Calculated properties

Crystal & Method & Remark & WF_eff [eV] \\
\hline
Fe$_{3}$Hf electrode on HfO$_{2}$ & DFT-r2SCAN & a learned potential made the glass; this method failed a lab check: effective work function on HfO₂ & 3.692 \\
crystalline NbTiN$_{2}$ electrode on HfO$_{2}$, interfacial oxygen 2 nm⁻² & DFT-r2SCAN & a learned potential made the glass; this method failed its lab check & 4.359 \\
Sb electrode on HfO$_{2}$ & DFT-r2SCAN & a learned potential made the glass; this method failed a lab check: effective work function on HfO₂ & 4.48 \\
Nb$_{3}$Zr electrode on HfSiO$_{4}$ & DFT-r2SCAN & a learned potential made the glass; this method failed a lab check: effective work function on HfO₂ & 3.967 \\